Simulation summary

| compound | space group | case | method | coefficient of the T-linear term in the electronic heat capacity [mJ/(mol K²)] |
|---|---|---|---|---|
| Be6NiZn | R-3m | (11-20) surface plane, d_slab = 5.5 Å | PBEsol+DMFT | 7.224 |